| Formula | Symmetry | System | Theory | Result |
|---|---|---|---|---|
| In3AuO6 | P-1 | T = 600 K | r²SCAN | lattice thermal conductivity 3.8 W/(m K); isotopically pure lattice thermal conductivity 3.8 W/(m K); lattice thermal conductivity in 100 nm grains 2.9 W/(m K); lattice thermal diffusivity 1.2 mm²/s; isochoric heat capacity 3.14 MJ/(m³ K); heat capacity weighted anharmonic linewidth percent of frequency 5.3 |
| TaHfScO6 | P42nm | T = 300 K | r²SCAN | lattice thermal conductivity 10 W/(m K); isotopically pure lattice thermal conductivity 10 W/(m K); lattice thermal conductivity in 100 nm grains 6.2 W/(m K); lattice thermal diffusivity 3.8 mm²/s; isochoric heat capacity 2.61 MJ/(m³ K); heat capacity weighted anharmonic linewidth percent of frequency 2.0 |
| AlCdLa3S7 | P63 | T = 300 K | r²SCAN | lattice thermal conductivity 1.7 W/(m K); isotopically pure lattice thermal conductivity 1.7 W/(m K); lattice thermal conductivity in 100 nm grains 1.1 W/(m K); lattice thermal diffusivity 1.0 mm²/s; isochoric heat capacity 1.61 MJ/(m³ K); heat capacity weighted anharmonic linewidth percent of frequency 2.8 |
| AlCaSiH | P3m1 | T = 300 K | r²SCAN | lattice thermal conductivity 8.4 W/(m K); isotopically pure lattice thermal conductivity 8.7 W/(m K); lattice thermal conductivity in 100 nm grains 6.5 W/(m K); lattice thermal diffusivity 4.9 mm²/s; isochoric heat capacity 1.73 MJ/(m³ K); heat capacity weighted anharmonic linewidth percent of frequency 1.1 |
| BaCo3P4O14 | P21/c | T = 300 K | r²SCAN+U | lattice thermal conductivity (a) 2.7 W/(m K); lattice thermal conductivity (b) 2.0 W/(m K); lattice thermal conductivity (c) 2.7 W/(m K) |
| Na4P2S6 | C2/m | T = 300 K | r²SCAN | lattice thermal conductivity 1.3 W/(m K); isotopically pure lattice thermal conductivity 1.3 W/(m K); lattice thermal conductivity in 100 nm grains 1.1 W/(m K); lattice thermal diffusivity 0.83 mm²/s; isochoric heat capacity 1.60 MJ/(m³ K); heat capacity weighted anharmonic linewidth percent of frequency 3.8 |
| hexagonal perovskite NiRbCl3 | - | T = 300 K | r²SCAN+U | lattice thermal conductivity (a) 0.43 W/(m K); lattice thermal conductivity (b) 0.43 W/(m K); lattice thermal conductivity (c) 3.2 W/(m K) |
| ordered Ba0.5Sr0.5Si2 | Pnma | T = 300 K | r²SCAN | lattice thermal conductivity 1.0 W/(m K); isotopically pure lattice thermal conductivity 1.0 W/(m K); lattice thermal conductivity in 100 nm grains 0.80 W/(m K); lattice thermal diffusivity 0.76 mm²/s; isochoric heat capacity 1.33 MJ/(m³ K); heat capacity weighted anharmonic linewidth percent of frequency 3.2 |